When Y4SnS2 (space group Cmcm) is calculated with r2SCAN+rVV10, the electronic DOS at the Fermi energy is 0.71 per eV per atom.
We ran r²SCAN on a Sc–O defect pair (Sc_Si–Oᵢ) in 4H-carborundum and found that its metastable (-2/-3) triple acceptor level above the valence band is 1.62 eV.
When Ti₅NbSn₂ (space group I4/mmm) is calculated with r²SCAN, the volume per atom is 18.0 Å³/atom.
When RbKNbCl6 (space group P-31c) is calculated with r2SCAN+rVV10, the electric field gradient Vzz at Rb is 2.11 ×10²¹ V/m², the η of the EFG at Rb is 0.38, the magnitude of the Rb quadrupole coupling constant is 6.81 MHz, the highest zero-field quadrupole resonance frequency of the Rb nuclei is 3.48 MHz, the electric field gradient Vzz at K is 1.09 ×10²¹ V/m² and the η of the EFG at K is 0.07.
We ran r²SCAN on YZrP (space group I4/mmm) and found that its Y 4d projected DOS at the Fermi level (states/eV per Y atom) is 0.94, its Zr 4d projected DOS at the Fermi level (states/eV per Zr atom) is 0.81 and its P 3p projected DOS at the Fermi level (states/eV per P atom) is 0.075.
When vanadium diantimonide (space group I4/mcm) (biaxially strained by -1% in the (110) plane) is calculated with HSE06, the lowest zone-center optical phonon frequency (negative if imaginary) is 121.7 cm^-1.
As measured, TiS (P63/mmc) has a density of 4.46 g/cm³. When titanium(II) sulfide (space group P6̄m2) is calculated with r²SCAN, the shear modulus is 107 GPa, the Young's modulus of elasticity is 259 GPa, the ν is 0.21, the volumetric mass density is 4.47 g/cm3, the K is 148 GPa and the universal anisotropic index is 0.45.
When ordered Ga₀.₈Al₀.₂P (space group Imm2) is calculated with PBEsol, the average high-frequency dielectric constant is 10.12 and the zero-frequency electronic refractive index (directional average) is 3.181.
When TiNb3S6 (space group P6322) is calculated with r2SCAN+rVV10, the volumetric mass density is 4.79 g/cm3, the E_compound − E_competing phases is -35 meV/atom, the E_coh is 5.86 eV/atom and the DOS at EF is 0.04 per eV per atom.
We ran r²SCAN on Ti2Si (space group I4/mcm) and found that its volume per atom is 15.4 Å³/atom.
We ran HSE06+SOC on holes in K3VO(CO3)(O2)2 (space group Cm) (remark: The holes are so heavy that they may hop rather than move in bands, which the calculation assumes) and found that its thermoelectric power at 600 K and a carrier density of 1e+18 cm⁻³ is 801 uV/K, its thermoelectric power at 600 K and a carrier density of 1e+19 cm⁻³ is 602 uV/K, its thermoelectric power at 600 K and a carrier density of 1e+20 cm⁻³ is 403 uV/K and its thermoelectric power at 600 K and a carrier density of 1e+21 cm⁻³ is 199 uV/K.
When Y₂AuAl₆Si₄ (space group R3̄m) is calculated with r²SCAN, the D(EF) with spin-orbit interaction is 0.22 per eV per atom.
When Mg₂Zn₅O₇ (space group Imm2) is calculated with HSE06 (remark: doubtful: it includes the strain energy of another functional's geometry), the ΔHf is -1.89 eV/atom.
We ran r²SCAN on Pd₂PtCu₅ (space group I4/mmm) and found that its electric field gradient Vzz at Pd is 2.13 ×10²¹ V/m², its magnitude of the Pd quadrupole coupling constant is 34.0 MHz and its highest zero-field quadrupole resonance frequency of the Pd nuclei is 10.1 MHz.
When Pd₄B (space group I4₁/amd) is calculated with r²SCAN, the bare plasma frequency ωpl is 5.03 eV, the rms band velocity at the Fermi level is 6.36 ×10⁵ m/s, the ρ0λ product is 12.7 ×10⁻¹⁶ Ω m², the ωp,min is 4.95 eV, the ħω_p (max) is 5.07 eV and the product of resistivity and electron mean free path along the most favourable axis is 12.6 ×10⁻¹⁶ Ω m².
When Sn₂Si₂O₇ (space group P1̄) is calculated with HSE06, the computed band gap Eg is 4.02 eV.
When Ta₂NiRh (space group I4/mmm) is calculated with r²SCAN, the average volume of tantalum atoms by Bader partitioning is 14.1 Å3, the average volume of nickel atoms by Bader partitioning is 13.4 Å3 and the average volume of rhodium atoms by Bader partitioning is 17.8 Å3.
When Ag₂MgF₄ (space group Cmmm) is calculated with r²SCAN, the electric field gradient Vzz at Ag is -7.87 ×10²¹ V/m², the η of the EFG at Ag is 0.09, the electric field gradient Vzz at Mg is 1.10 ×10²¹ V/m², the η of the EFG at Mg is 0.53, the magnitude of the Mg quadrupole coupling constant is 5.31 MHz and the highest zero-field quadrupole resonance frequency of the Mg nuclei is 1.52 MHz.
When ZrPtCu (space group I4mm) is calculated with r²SCAN (remark: metallic, and in good metals electrons carry most of the heat), the K/G is 2.74, the longitudinal sound velocity vL is 4.63 km/s, the transverse elastic wave velocity vt is 2.29 km/s, the vm is 2.57 km/s, the Debye temperature is 301 K and the minimum lattice thermal conductivity κ_min is 0.79 W/(m K).
We ran r2SCAN+rVV10 shifted to the HSE06 gap on IrTe2Br (space group R3m) and found that its computed optical absorption onset relative to Eg is 0.93 eV, its direct absorption edge (α = 10 μm⁻¹) is 1.94 eV, its direct contribution to the absorption coefficient at 589 nm is 31 per μm and its maximum theoretical PV efficiency for a 0.5-micrometer-thick absorber (direct absorption only) is 10.1 %.
We ran r²SCAN on ZnGe₂P (space group Pmm2) and found that its reflectivity for light of wavelength 450 nm is 35 %, its reflectivity for light of wavelength 550 nm is 34 %, its reflectivity for light of wavelength 633 nm is 33 % and its reflectivity for light of wavelength 650 nm is 32 %.
We ran r2SCAN with HSE06's shift on melt-quenched amorphous Al₂O₃-HfO₂-La₂O₃-SiO₂ (38.5 mol% HfO₂, 15.4 mol% La₂O₃ and 7.7 mol% SiO₂, balance Al₂O₃) (remark: a learned potential made the glass) and found that its computed Tauc gap is 5.850 eV and its n at 633 nm is 1.859.
When Sr₃Cu₃(PO₄)₄ (space group C2/c) is calculated with r2SCAN shifted to the HSE06 gap, the static refractive index n(0) is 1.67, the electronic contribution to the dielectric constant is 2.80, the n(589 nm) is 1.70, the double refraction at long wavelengths is 0.048, the optical anisotropy Δn (589 nm) is 0.056 and the Abbe no. is 37.
We ran r²SCAN on CsLuTe₂ (space group R3̄m) and found that its reciprocal of the direction-averaged inverse hole effective mass is 0.344 m₀.
We ran HSE06 on titania (space group P2₁/c) and found that its lowest zone-center optical phonon frequency (negative if imaginary) is 17.21 cm^-1.
When C₄H₁₀ClNO₃ (space group P2₁) is calculated with r2SCAN+rVV10 shifted to the HSE06 gap, the direct absorption edge (α = 1 μm⁻¹) is 6.94 eV, the computed optical absorption onset relative to Eg is 0.13 eV, the direct absorption edge (α = 10 μm⁻¹) is 7.29 eV, the direct contribution to the absorption coefficient at 589 nm is 0.00 per μm and the maximum theoretical PV efficiency for a 0.5-micrometer-thick absorber (direct absorption only) is 0.0 %.
We ran r²SCAN on VFeIrGa (space group F-43m) and found that its unscreened Drude plasma energy is 2.63 eV, its lowest plasmon excitation energy is 20.10 eV, its solar absorptance of an opaque sample is 43 %, its visible transmittance T_vis at a film thickness of 10 nm is 19 % and its mean ε2 over 800–2500 nm (interband only, no Drude term) is 40.
We ran optB86b-vdW on AgPbCl3 (space group Pm) and found that its ΔHf is -0.96 eV/atom.
When HgFe₁₆Ge₇O₃₂ (space group Cm) is calculated with r2SCAN+U, the volumetric mass density is 5.74 g/cm3 and the E_compound − E_competing phases is 45 meV/atom.
When Ba₃Au₉Sn₂ (space group Immm) is calculated with r²SCAN, the D(EF) with spin-orbit interaction is 0.33 per eV per atom.
When Ga₃AlP₃Sb (space group Amm2) is calculated with r²SCAN, the lowest zone-center optical phonon frequency (negative if imaginary) is 60.16 cm^-1, the direction-averaged lattice contribution to the thermal conductivity at 300 K is 28.51 W/(m K) and the average κL at 300 K (isotopically pure) is 29.34 W/(m K).
When a Se antisite on the Hg site in ordered Hg₀.₅Zn₀.₅Se (space group Pna2₁) is calculated with r2SCAN+rVV10 with HSE06 band edges, the number of unpaired electrons in the +2 charge state is 0.00, the number of unpaired electrons in the +1 charge state is 1 and the number of unpaired electrons in the 0 charge state is 0.00.